First-principles data

* Pb8S5Se3 (space group P-1), neutral lead on the selenium site (site 2 of 2), 32-site supercell, all Δμ = 0 relative to the elemental phases: PET-OMAD-S (machine-learned potential) formation enthalpy 2.5 eV
* Ba3YbTa2O9 (space group P-3m1): r²SCAN real part ε_1 of the complex permittivity for 633 nm light 3.5, imaginary part of the dielectric function at 633 nm 2.1